First-principles data

We ran BEEF-vdW on Pt$_{4}$Cu$_{2}$InGa [P4/mmm] and found that its atomic volume is 15.4 Å^3/atom. We ran r²SCAN+U+rVV10 on Ga$_{2}$SnVO$_{4}$ [C2/m] and found that its atomic volume is 12.3 Å^3/atom.